PbNi$_3$ [Pm-3m] by PET-OMAD-S (machine-learned potential) → bulk modulus 162 GPa
LiPdPtZn [F-43m] by r2SCAN → energy above competing phases -4 meV/atom, states at Fermi level 0.17 per eV per atom
Al$_2$NiRu [P4/mmm], same cell size and shape as RuNiSi$_2$ by PET-OMat-S (machine-learned potential) → lowest optical phonon at the zone centre (negative if imaginary) 183.7 cm⁻¹
MgCdZnTe3 [P3m1] by PBEsol → mean electron mass 0.09 electron masses
B1 cesium chloride by PBE → shear modulus (Hill average) 6.07 GPa, Young's modulus (Hill average) 15.65 GPa, energy relative to the CsCl type structure -47.33 meV/atom, Poisson's ratio (Hill average) 0.288, longitudinal speed of sound in a polycrystal 2.538 km/s [lab value: CsCl (CsCl type, Pm-3m): longitudinal speed of sound = 2.82 km/s (286 K, Hill average from single-crystal constants, ultrasonic pulse); CsCl (Pm-3m): shear modulus = 10.1 GPa; CsCl (cubic, Pm-3m): Young's modulus = 25 GPa (polycrystal, 293 K), Poisson's ratio = 0.27 (293 K, polycrystal average from single-crystal data)]
In$_2$AsSeI [Pmn2$_1$] by r2SCAN+rVV10, averaged at 300 K → mean hole mass 1.00 mₑ
Cr$_4$Mn$_3$CuO$_{12}$ [Imm2] by r2SCAN → density 5.34 g/cm³, energy above competing phases 110 meV/atom, cohesive energy 5.10 eV/atom, states at Fermi level 0.41 per eV per atom
Cs3W2F9 [R3m] by r2SCAN+U → calculated least direct gap 3.85 eV